zinc-blende SiGe [F-43m], C on Si's site next to interstitial F, an ordered alloy by r2SCAN (remark: C_Si–F_i(+1) can rearrange into a lower defect; C_Si(0) can rearrange into a lower defect; F_i(+1) can rearrange into a lower defect; F_i can rearrange into a lower defect) => binding energy (positive if they attract) (C_Si(0) + F_i(+1) → C_Si–F_i(+1)) 0.34 eV
hexagonal La3IrSn3Ge2 [P-62m, #189] by r2SCAN => unscreened plasma energy of free electrons 2.98 eV, least unscreened plasma energy over polarisations 2.23 eV, lowest plasmon 13.58 eV, sunlight absorbed by an opaque piece 45 %, daylight through a 10 nm film 22 %, width of hyperbolic range 0.00 eV
monoclinic P2NHF4 [P21/c, #14] by r²SCAN + spin-orbit coupling => valence spin splitting 0.00 meV, valence spin splitting coefficient α 0.00 eV Å, conduction spin splitting 0.00 meV, conduction spin splitting coefficient α 0.00 eV Å
Zr2Ni2Pd2InAl [P-4m2] by r2SCAN => nearest neighbours (Ni–Al) 2.69 Å, nearest neighbours (Zr–Ni) 2.69 Å, nearest neighbours (Zr–Pd) 2.69 Å, nearest neighbours (Pd–In) 2.82 Å
monoclinic Y4PtAsTe2 [P2/m, #10] by r²SCAN+rVV10 => mean Bader charge (Y) 1.76 e, mean Bader charge (Pt) -2.30 e, mean Bader charge (As) -1.93 e, mean Bader charge (Te) -1.40 e
monoclinic LaYO3 [C2, #5] by r2SCAN (remark: signs depend on the cell's orientation) => ions' part of the Pockels coefficient (r32) -0.42 pm/V, ions' part of the Pockels coefficient (r22) -0.31 pm/V, ions' part of the Pockels coefficient (r61) 0.14 pm/V, ions' part of the Pockels coefficient (r12) 0.08 pm/V, ions' part of the Pockels coefficient (r43) -0.09 pm/V, ions' part of the Pockels coefficient (r41) 0.12 pm/V
orthorhombic La6MgZn5 [Immm, #71] by r2SCAN => colour CIELAB (L*) 83, colour CIELAB (a*) -4, colour CIELAB (b*) 0.00, colour CIELAB (C*) 4
tetragonal HfZr12In3 [P4/mmm, #123] by r2SCAN => interband ε2 (3 eV) 14, interband ε2 (5 eV) 6.9